Computed values

The (112̄0) surface of ordered Ca₂AgIn₀.₅Ga₀.₅ (R3̄m) (7.8 Å thick) was studied in DFT (LDA) (remark: doubtful: it includes the strain energy of another functional's geometry), where its γ_surf equals 0.90 J/m2.
Within r2SCAN with HSE06 band edges, V_N in orthorhombic CaSiN₂ (Wyckoff position 8c at (0.2, 0.57, 0.41), growth conditions giving the defect its lowest formation energy) (remark: further charges may be stable) is found to have an E_form (EF at midgap) of 1.81 eV.
Within r2SCAN+rVV10, SnTiSe₃ (P2₁/m) is found to have an ε″ (interband, 3 eV) of 11 and an ε″ (interband, 5 eV) of 11.
Ba2BiZnO5 (Cmc21) was studied in DFT (r2SCAN), where its luminous transmittance of a 10 nm thick film equals 86 %, its hyperbolic window width equals 0.63 eV and its mean interband ε″ (800–2500 nm) equals 0.04.